Computed values

half-Heusler HfIrAs by hybrid DFT (HSE06) → calculated lowest direct bandgap 0.15 eV, calculated band gap with SOC 0.00 eV
ZrTi3O8 (space group No. 13) by hybrid DFT (HSE06) → calculated lowest direct bandgap 4.73 eV, calculated band gap with SOC 4.64 eV, density 4.83 g/cm^3, decomposition energy ΔE_d (compound minus competing phases) 20 meV per atom
Rb3TeSe (space group No. 174) by hybrid DFT (HSE06) → calculated lowest direct bandgap 2.30 eV, calculated band gap with SOC 1.82 eV, calculated minimum direct band gap with spin-orbit coupling 2.10 eV
C24H46Cl2P2Pd (space group No. 2) by hybrid DFT (HSE06) → calculated lowest direct bandgap 4.13 eV, calculated band gap with SOC 3.80 eV